Compound & Space group & Theory & Remark & Result \\
\hline
TiSi$_{2}$ (010) [Cmcm]/Mg (0001) [P6$_{3}$/mmc] junction & - & r²SCAN+rVV10 & - & work of separation 1.95 J/m2; minimum atom–atom distance between film and substrate 2.72 Å; work function of TiSi$_{2}$ minus that of Mg 0.0647 eV \\
TmIn$_{3}$ (111) [Pm$\bar{3}$m]/Ba$_{3}$P$_{2}$O$_{8}$ (0001) [R$\bar{3}$m] & - & r²SCAN+rVV10 with HSE06 band edges & this method failed a lab check: a barrier's change between two metals on one substrate; 4f levels left out & electron barrier height 3.89 eV; hole barrier height 3.17 eV \\
LaMg2Ga4 & Immm & DFT-r2SCAN & - & ε$_{2}$ at 0.5 eV excluding the intraband (Drude) term 29; ε$_{2}$ at 0.75 eV excluding the intraband (Drude) term 31; ε$_{2}$ at 1 eV excluding the intraband (Drude) term 26; ε$_{2}$ at 1.25 eV excluding the intraband (Drude) term 20; ε$_{2}$ at 1.5 eV excluding the intraband (Drude) term 22; ε$_{2}$ at 2 eV excluding the intraband (Drude) term 22 \\
GaAgI$_{4}$ & I$\bar{4}$ & r²SCAN+rVV10 & - & distance to the convex hull 0.0 meV per atom; E$_{coh}$ 2.48 eV per atom; mass density 4.95 g/cm³; formation energy per atom including spin-orbit coupling -0.465 eV per atom \\